- MnTe in P63/mmc: PBEsol unit-cell volume (Z = 2) 85.97 Å³